DFT results

When AlB2-type VB2 in P6/mmm is calculated with r²SCAN+rVV10, the cohesive energy is 6.63 eV per atom. Experimentally, it has a cohesive energy of 6.43 eV per atom (hexagonal, atomization energy from thermochemical data at 298 K).
We ran r2SCAN on Zn4Si2O7(OH)2·H2O in Imm2 and found that its cohesive energy is 4.53 eV per atom.
We ran r2SCAN on CsVO3 in Pbcm, no. 57 and found that its cohesive energy is 5.33 eV per atom.